Calculated properties

PET-OMAD-S (machine-learned potential) gives YGa<sub>3</sub>O<sub>6</sub> (R3) a linear CTE α<sub>avg</sub> (300 K) of 8.788 ppm/°C, a Gruneisen gamma at 300 K of 1.443, a C<sub>p</sub> at 300 K of 197.1 J/(mol K) and an entropy (298.15 K) of 189.9 J/(mol K). PET-MAD, harmonic, at constant volume, on a structure that the potential relaxed and DFT didn't gives Hf<sub>2</sub>SiO<sub>6</sub> (P2/c) a harmonic heat capacity at 298 K by a learned potential of 157.5 J/(mol K). r²SCAN+rVV10 predicts that Ca<sub>2</sub>AuSb (Amm2) has a distance to the convex hull of 76 meV atom⁻¹, a cohesion energy of 3.74 eV/atom, a total density of states (TDOS) at E<sub>F</sub> of 0.31 per eV per atom, an unrenormalised electronic heat capacity coefficient of 2.92 mJ/(mol K²), a calculated density of 6.08 g/cm3 and an energy of formation including the spin-orbit interaction of -0.978 eV/atom. r²SCAN, harmonic gives V<sub>2</sub>FeB<sub>2</sub> (P4/mbm) a r²SCAN-calculated S<sub>vib</sub> at 298 K of 73.5 J/(mol K), a highest q = 0 phonon frequency from the analytic part of the r2SCAN dynamical matrix of 792 cm⁻¹, a largest imaginary phonon frequency (r2SCAN, given as negative, 0 if none) of 0 cm⁻¹, a frequency of the lowest-lying optic mode at the Brillouin-zone centre (r²SCAN, imaginary taken as negative) of 230 cm⁻¹, a mean phonon wavenumber at the r²SCAN level of 406 cm⁻¹ and a zero-point energy (ZPE) calculated with r2SCAN of 75.5 meV atom⁻¹.